Simulation summary

formula; symmetry; system; theory; remark; result
AlICl6; P21; Be substitutional on Al (BeAl), in equilibrium with the phases into which the crystal would decompose; r2SCAN+rVV10 with HSE06 band edges; further charges may be stable; "E_form at the VBM (q = 0) 0.18 eV; E_form at the VBM (q = -1) 1.93 eV"
Sr2BN2F; Pnma; N antisite on the F site (NF), in the growth that favours it most; r2SCAN with HSE06 band edges; further charges may be stable; E_form at the VBM (q = -2) 7.16 eV
2H-tin disulfide; -; Fe substitutional on Sn (FeSn), in the growth that favours it most; r2SCAN+rVV10 with HSE06 band edges; further charges may be stable; E_form at the VBM (q = -2) 5.00 eV
SrLuCuS3; Cmcm; Lu antisite on the Sr site (LuSr), in the growth that favours it most; r2SCAN with HSE06 band edges; -; "E_form at the VBM (q = +1) -0.20 eV; E_form at the VBM (q = 0) 2.03 eV"
Ba2Si5N8; Pmn21; native N interstitial (N_i), in the growth that favours it most; r2SCAN with HSE06 band edges; -; "E_form at the VBM (q = +1) 3.18 eV; E_form at the VBM (q = 0) 4.21 eV; E_form at the VBM (q = -1) 6.38 eV; E_form at the VBM (q = -2) 10.18 eV; E_form at the VBM (q = -3) 13.23 eV"
Ag2HgGeTe2S2; C2; H interstitial (H_i), in the growth that favours it most; r2SCAN+rVV10 with HSE06 band edges; -; "E_form at the VBM (q = +1) 0.57 eV; E_form at the VBM (q = 0) 1.43 eV; E_form at the VBM (q = -1) 2.32 eV"
Cu2ZnSnSe4; I-42m; Zn on Cu's site, in the growth that favours it most; r2SCAN with HSE06 band edges; -; "E_form at the VBM (q = +1) -0.06 eV; E_form at the VBM (q = 0) 0.54 eV"
Li2TaNbO6; R3; Mg substitutional on Li (MgLi), site 3a at 0 0 0.5, in the growth that favours it most; r2SCAN with HSE06 band edges; further charges may be stable; E_form at the VBM (q = +1) -3.89 eV
AgCuO2; C2/m; C substitutional on O (CO), in equilibrium with the phases into which the crystal would decompose; r2SCAN with HSE06 band edges; -; E_form at the VBM (q = 0) 7.30 eV
CuHg2InS4; Pmn21; Cu vacancy, in the growth that favours it most; r2SCAN with HSE06 band edges; -; "E_form at the VBM (q = +1) 1.74 eV; E_form at the VBM (q = 0) 1.06 eV; E_form at the VBM (q = -1) 1.09 eV"
Ra2In2O5; Ima2; In vacancy (VIn), site 4b at 0.25 0.56 0.02, in the growth that favours it most; r2SCAN with HSE06 band edges; further charges may be stable; E_form at the VBM (q = -3) 6.99 eV
chalcopyrite CuBSe2; -; Co substitutional on Cu (CoCu), in the growth that favours it most; r2SCAN with HSE06 band edges; -; "E_form at the VBM (q = +1) 0.35 eV; E_form at the VBM (q = 0) 0.92 eV; E_form at the VBM (q = -1) 3.29 eV; E_form at the VBM (q = -2) 6.02 eV"